DFT results

formula, symmetry, method, result
Li, P63/mmc, vdW-DF-C09, unit cell volume (2 atoms) 40.65 Å³
PdSeS, P2₁2₁2₁, r2SCAN+rVV10, unit-cell volume (Z = 4) 246.4 Å³
TbTmH2Br4, P-6m2, r2SCAN+rVV10, cell volume 173.0 Å³; number of formula units Z 1
BaAgAl₂Si, Imm2, PBEsol, volume of the conventional unit cell 215.5 Å³; number of formula units Z 2
SnPbF₄, P4/mmm, MS2, unit-cell volume (6 atoms) 98.23 Å³
face-centered cubic Au, -, PBEsol, volume of the unit cell 67.90 Å³; number of atoms in the cell 4; volume per atom 16.97 Å³
FrCsAg₂Te₂, P3̄m1, HSE06, volume of the unit cell (6 atoms) 233.3 Å³
Ca₂La₃Bi₃, P6₃/mcm, r2SCAN+rVV10, volume of the conventional unit cell 528.6 Å³; number of formula units Z 2
LiMn₂S₄, Fd3̄m, r2SCAN, unit cell volume (Z = 8) 999.0 Å³; volume per atom 17.84 Å³
NaIn₂GaI₄, P2/m, r2SCAN, unit cell volume (Z = 1) 308.5 Å³
La₃InC₂₄, P6̄m2, r2SCAN+rVV10, unit cell volume (28 atoms) 329.0 Å³
CdO, Fm3̄m, LDA, volume of the conventional unit cell (8 atoms) 98.97 Å³; volume per atom 12.37 Å³
Mn₂Fe₄Ga₂C, P4/mmm, r2SCAN, unit cell volume 108.7 Å³; number of formula units Z 1
ThAuSn, P6₃/mmc, r2SCAN, unit cell volume 152.0 Å³; number of atoms in the cell 6; volume per atom 25.34 Å³
SrCaY2O8, Cm, MACE-MPA-0 (machine-learned potential), cell volume 354.6 Å³; number of atoms in the cell 24
Ti₂FeB₆, R3̄m, PBEsol, volume of the unit cell (hexagonal axes) 219.2 Å³; number of atoms in the cell 27
Li₂RaSiSe₄, I4̄2m, sX-LDA, cell volume V (16 atoms) 393.5 Å³; volume per atom 24.60 Å³
Fe7Al, Fm-3m, PBEsol, volume of the unit cell (32 atoms) 363.0 Å³
Ag₁₀InSn, C2/m, r2SCAN+SOC, unit cell volume (Z = 2) 434.8 Å³
SbOCl, P2₁/m, r2SCAN+D4, volume of the unit cell (Z = 6) 413.3 Å³
BaLu₂Si₂, P3̄m1, r2SCAN, conventional cell volume 159.2 Å³; number of formula units Z 1
Tl₃Mg₂CdF₉, P3̄m1, r2SCAN, unit cell volume 218.6 Å³; number of atoms in the cell 15
LaLuSb₂, P4/mmm, r2SCAN, cell volume 127.7 Å³; number of formula units Z 1
W₂C, I4/mcm, MACE-MPA-0 (machine-learned potential), cell volume V (Z = 4) 142.9 Å³
ZrSnO₄, I4̄m2, PET-OMAD-S (machine-learned potential), conventional cell volume 168.8 Å³; number of formula units Z 2; volume per atom 14.07 Å³
Nb₂AuAl₃, P6₃/mmc, rev-vdW-DF2, volume of the unit cell 192.1 Å³; number of formula units Z 2
CdAlS2Cl, P2/m, LDA, conventional cell volume 107.9 Å³; number of atoms in the cell 5
CsRb3S2, P-4m2, vdW-DF-C09, cell volume V (6 atoms) 230.4 Å³
ZrTcZn₄, F4̄3m, r2SCAN, cell volume 349.4 Å³; number of formula units Z 4; volume per atom 14.56 Å³
Cs2Hg3Zr2S8, P-1, r2SCAN+rVV10, volume of the unit cell 432.1 Å³; number of atoms in the cell 15
Hf₃NbN, Pm3̄m, WC, volume of the unit cell (5 atoms) 86.31 Å³
ordered CuTe₀.₅Se₁.₅, Cc, PET-OMat-S (machine-learned potential), conventional cell volume 568.8 Å³; number of atoms in the cell 24